DFT results

- CuP15 [P21]: HSEsol magnetic moment per formula unit 0.00 μB
- Cd2Na2O3 [I41md]: GGA-PBE magnetic moment per formula unit 0.00 μB
- RhMg2Ge [F-43m]: r²SCAN magnetic moment per formula unit 0.00 μB
- AlMn2Si [P4/mmm]: optPBE-vdW (remark: another spin order may be lower) magnetic moment per formula unit 2.53 μB
- FeCuK2Cl6 [C2/m]: r2SCAN+rVV10 magnetic moment per formula unit 0.00 μB
- PbNa2Cs2Si11As10P2 [Pm]: r²SCAN magnetic moment per formula unit 0.00 μB
- Rh2FeTi [Fm-3m]: r²SCAN magnetic moment per formula unit 4.31 μB
- NiMoN2 [Amm2]: r²SCAN (remark: the magnetic order is undecided) magnetic moment per formula unit 0.05 μB